Task: estimate the GGA-PBEsol result for Ba3SiS4O (space group R3m).
Answer: volume of the conventional unit cell (hexagonal axes, 27 atoms) 729.9 Å³

Q: What does r2SCAN+rVV10 give for CaSb4Te7 (space group P-3m1, #164)?
A: The volume of the conventional unit cell (12 atoms) is 394.3 Å³.

Q: What does r2SCAN+rVV10 give for bismuth magnesium titanate (space group R3, #146)?
A: The volume of the conventional unit cell (hexagonal axes, 30 atoms) is 372.0 Å³.

Task: estimate the MACE-MPA-0 (machine-learned potential) result for CaCu2GaGe (space group Imm2, #44).
Answer: volume of the conventional unit cell (Z = 2) 179.0 Å³

Q: What does BEEF-vdW give for La2AlSi (space group Amm2)?
A: The volume of the conventional unit cell (8 atoms) is 218.9 Å³.

Q: What does PET-MAD-S 1.6+D3(BJ) (machine-learned potential) give for CaThI2Br4 (space group C2, #5)?
A: The volume of the conventional unit cell (16 atoms) is 621.4 Å³.

Q: What does r2SCAN+rVV10 give for Ga(HF2)F2 (space group P21/m, #11)?
A: The volume of the conventional unit cell (24 atoms) is 267.6 Å³.

Task: estimate the PET-OMat-S+D3(BJ) (machine-learned potential) result for HgCd2SSe2 (space group P1, #1).
Answer: volume of the conventional unit cell 166.4 Å³ and number of formula units Z 1

Q: What does PBE+U give for Sr5Mn2CrO10 (space group I4/mmm, #139)?
A: The volume of the conventional unit cell is 500.4 Å³ and the number of atoms in the cell is 36.

Q: What does GGA-PBEsol give for InPb (space group R-3m, #166)?
A: The volume of the conventional unit cell (hexagonal axes) is 168.3 Å³ and the number of atoms in the cell is 6.

Task: estimate the PET-OMat-S (machine-learned potential) result for TiTaCo5Pt (space group Pmm2, #25).
Answer: volume of the conventional unit cell (Z = 1) 99.24 Å³

Task: estimate the r²SCAN result for Hf3Ga (space group Pm-3m, #221).
Answer: volume of the conventional unit cell (Z = 1) 79.08 Å³ and volume per atom 19.77 Å³

Q: What does r2SCAN+rVV10 give for Ba7O6 (space group R-3)?
A: The volume of the conventional unit cell (hexagonal axes) is 892.7 Å³ and the number of atoms in the cell is 39.

Q: What does SOGGA give for tantalum digermanide (space group C2/m, #12)?
A: The volume of the conventional unit cell is 205.3 Å³ and the number of formula units Z is 4.

Task: estimate the GGA-PBEsol result for MgNi2Si2 (space group Cmcm, #63).
Answer: volume of the conventional unit cell (Z = 4) 277.6 Å³ and volume per atom 13.88 Å³

Q: What does RPBE give for strontium magnesium tetrafluoride (space group P4/mmm, #123)?
A: The volume of the conventional unit cell is 84.47 Å³ and the number of formula units Z is 1.